Computed values

Task: estimate the r2SCAN+U result for CoPtGa2O6 in Ibca.
Answer: total magnetic moment per atom 0.00 μB/atom

Task: estimate the vdW-DF2 result for spinel CdFe2O4 (remark: in its own antiferromagnetic order).
Answer: total magnetic moment per atom 0.00 μB/atom

Q: What does r2SCAN meta-GGA give for BaGe2 in P-3m1, No. 164?
A: The total magnetic moment per atom is 0.00 μB/atom.

Q: What does r2SCAN meta-GGA give for HgTl5Te2 in Pbam, No. 55?
A: The total magnetic moment per atom is 0.00 μB/atom.

Task: estimate the r2SCAN+U result for Sr4CrTaO8 in Cmmm, No. 65.
Answer: total magnetic moment per atom 0.00 μB/atom

Task: estimate the r2SCAN meta-GGA result for Ti2CSb in P6_3/mmc, No. 194.
Answer: total magnetic moment per atom 0.00 μB/atom

Task: estimate the r2SCANh result for InGa7O12 in P-1, No. 2.
Answer: total magnetic moment per atom 0.00 μB/atom

Q: What does r2SCAN meta-GGA give for CaTi4S8 in R-3m, No. 166?
A: The total magnetic moment per atom is 0.11 μB/atom.